Calculations on CaZrO3 (Cmcm) with HISS+SOC yield a unit-cell volume (20 atoms) of 250.4 Å³.
With PET-OMat-S (machine-learned potential), we obtain for Fe3Ge (Fm-3m) a unit-cell volume (Z = 4) of 185.1 Å³.